Calculations on Mn3Cr3V2O16 in P1 with r2SCAN+U yield a volume of 10.5 Å³ per atom.

With r2SCAN with spin–orbit coupling, we obtain for holes in SrErCuS3 in Cmcm a highest power factor over relaxation time (with a coefficient of at least 100 microvolt per K, 300 K) of 9.3 ×10¹⁰ W/(m K² s).

With r2SCAN, we obtain for Au5 Mn1 in P4/mmm a sizes of spin moments (with spin-orbit coupling, Mn) of 4.12 μB and a net spin moment (with spin-orbit coupling) of 4.18 μB per formula unit.

With r2SCAN, we obtain for Ca2 Ga1 Ni9 in Cmmm a plasma frequency of 3.43 eV, a rms Fermi velocity of 2.94 ×10⁵ m/s, a resistivity times mean free path of 14.2 ×10⁻¹⁶ Ω m², a lowest plasma frequency of 3.23 eV, a highest plasma frequency of 3.66 eV and a resistivity times mean free path along best axis of 12.3 ×10⁻¹⁶ Ω m².

Calculations on In4 Rh5 Sn1 in P4/mmm with r2SCAN yield an elastic constant (C11) of 250 GPa, an elastic constant (C12) of 109 GPa, an elastic constant (C13) of 150 GPa, an elastic constant (C33) of 201 GPa, an elastic constant (C44) of 71.0 GPa and an elastic constant (C66) of 65.3 GPa.

Calculations on Cl1 F4 Fr5 in C2/m with r2SCAN+rVV10 yield an energy above hull of 34 meV/atom, a density of 6.57 g/cm³ and a formation energy with spin-orbit coupling of -2.686 eV/atom.

Calculations on Fe2 Fr1 Te3 in Cmcm with r2SCAN+rVV10 yield a field gradient Vzz (Fr) of -4.92 ×10²¹ V/m², a field gradient's asymmetry (Fr) of 0.40, a field gradient Vzz (Fe) of 4.07 ×10²¹ V/m² and a field gradient's asymmetry (Fe) of 0.56.

Calculations on C15H17N3 in P-1 with r2SCAN+rVV10 yield an energy above hull of 191 meV/atom, a cohesive energy of 4.86 eV/atom and a density of 1.30 g/cm³.

With r2SCAN, we obtain for the (1 1 1) surface of Cu1 P1 Si1 Zr1 in P4/nmm a work function of 4.16 eV.

Calculations on Ce3AgGeS7 in P63 (at 300 K) with r2SCAN yield a cubic forces at classical thermal displacements percent of harmonic of 18, a four phonon percent of heat carrying phonons scattering of 8 and a tunnelling percent of conductivity of 11.

Calculations on As2 Ba1 Ca1 Pt1 in Cmcm with r2SCAN yield a net moment of 0.00 μB per atom.

With r2SCAN, we obtain for K2NaPuF6 in P21/c an energy above hull of 48 meV/atom, a cohesive energy of 4.54 eV/atom, a density of 4.42 g/cm³ and a formation energy with spin-orbit coupling of -3.397 eV/atom.